Computed values

Crystal & Space group & Method & Remark & Result \\
\hline
K3P & P63/mmc & DFT-r2SCAN & - & cell volume 280.1 Å³; number of formula units Z 2 \\
SrZnC2O6 & R-3 & DFT-HSE06 & - & cell volume (hexagonal axes) 350.8 Å³; number of atoms in the cell 30 \\
Mn2FePtNi4 & P-1 & DFT-PBEsol & - & cell volume V (8 atoms) 91.75 Å³ \\
InSnSeCl & P4/nmm & vdW-DF3-opt2 & - & conventional cell volume 234.5 Å³; number of atoms in the cell 8 \\
Ag3BiSe4 & I-42m & DFT-PBEsol & - & conventional cell volume 437.0 Å³; number of formula units Z 2; volume per atom 27.31 Å³ \\
rutile PbO2 & - & PET-OMat-S (machine-learned potential) & - & volume of the conventional unit cell 89.08 Å³; number of formula units Z 2; volume per atom 14.85 Å³ \\
Ni3(BO3)2 kotoite & - & PBE+D3 & D3 may have made this false & unit cell volume (Z = 2) 200.6 Å³ \\
Mg2SnGeO6 & R3 & rigid-ion Morse (force field) & - & unit cell volume (hexagonal axes, 30 atoms) 311.8 Å³ \\
MnAu2Sn3 & C2221 & DFT-r2SCAN & - & unit cell volume 538.6 Å³; number of atoms in the cell 24 \\
Bi & R-3 & r2SCAN+rVV10 & - & unit cell volume (hexagonal axes, 18 atoms) 666.5 Å³; volume per atom 37.03 Å³ \\
CaAuSb & Amm2 & PET-OMAD-S (machine-learned potential) & - & volume of the conventional unit cell 149.5 Å³; number of formula units Z 2; volume per atom 24.91 Å³ \\
TiTa2Nb2N5 & R-3m & DFT-PBEsol & - & unit cell volume (hexagonal axes, Z = 3) 308.3 Å³ \\
Ti2CrRh & P4/mmm & DFT-r2SCAN & - & cell volume V (Z = 1) 57.44 Å³; volume per atom 14.36 Å³ \\
ordered Sn0.8Ge0.2Te & I4 & HISS & - & cell volume V (20 atoms) 627.2 Å³ \\
YZrCu2In2 & P-6m2 & optB88-vdW & - & volume of the unit cell (6 atoms) 123.0 Å³ \\
Ge & P43212 & PET-OMAD-S (machine-learned potential) & - & volume of the conventional unit cell 242.9 Å³; number of atoms in the cell 12; volume per atom 20.24 Å³ \\
TaMoCo6 & P4/mmm & DFT-PBEsol & - & volume of the conventional unit cell (8 atoms) 91.11 Å³; volume per atom 11.39 Å³ \\
HfNb2Mo3 & Cmmm & PET-OMat-S (machine-learned potential) & - & volume of the conventional unit cell 208.6 Å³; number of atoms in the cell 12 \\
Mn2Pt5Ga & Pbam & DFT-r2SCAN & - & volume of the conventional unit cell (Z = 2) 237.6 Å³; volume per atom 14.85 Å³ \\
Pd4SiGe3 & Pm & DFT-PBE & - & unit cell volume 129.7 Å³; number of atoms in the cell 8 \\
Cd3(BO3)N & R3m & DFT-r2SCAN & - & unit cell volume (hexagonal axes) 301.4 Å³; number of formula units Z 3 \\
Sr2CuF7 & C2/c & DFT-r2SCAN & - & unit cell volume (Z = 4) 604.8 Å³; volume per atom 15.12 Å³ \\
Ti & P6/mmm & PET-OMAD-S (machine-learned potential) & - & volume of the conventional unit cell 49.36 Å³; number of atoms in the cell 3 \\
TiMnIrPd & P42/mmc & DFT-r2SCAN & - & cell volume 117.2 Å³; number of atoms in the cell 8 \\
UO2 & Fm-3m & r2SCAN+U & - & cell volume 165.1 Å³; number of formula units Z 4 \\
ordered CdSe0.5Te0.5 & P4/nmm & DFT-PBEsol & - & cell volume (8 atoms) 198.8 Å³ \\
ZrN & P63/mmc & DFT-r2SCAN & - & unit cell volume (4 atoms) 48.24 Å³; volume per atom 12.06 Å³ \\
Cu3Au-type NbIr3 & - & DFT-PBE & - & unit cell volume (4 atoms) 60.28 Å³; volume per atom 15.07 Å³ \\
Al6As2PSb3 & P31m & SevenNet-l3i5 (machine-learned potential) & - & volume of the unit cell (12 atoms) 315.7 Å³ \\
Ba2GaGeN & P21/m & r2SCAN+rVV10 & - & conventional cell volume (10 atoms) 265.8 Å³; volume per atom 26.58 Å³ \\
TiMnCo2 & P4/mmm & MACE-MPA-0 (machine-learned potential) & - & unit-cell volume (4 atoms) 49.74 Å³ \\
Tl2SrSnTe4 & I-42m & MS1 & - & unit-cell volume 565.5 Å³; number of formula units Z 2 \\